DFT results

[r2SCAN+U+rVV10] K2NiF4-type rubidium tetrafluoromanganate(II): cell volume V (Z = 2) = 243.6 Å³
[DFT (r2SCAN)] Y6O6(CN2)2Se (space group P-3m1): cell volume V (19 atoms) = 281.8 Å³
[DFT (r2SCAN)] CuAg2AsO4 (space group P1, #1): unit-cell volume = 107.8 Å³, number of formula units Z = 1, volume per atom = 13.48 Å³
[AM05] Ti2HfY (space group Pmm2, #25): volume of the conventional unit cell = 85.04 Å³, number of formula units Z = 1, volume per atom = 21.26 Å³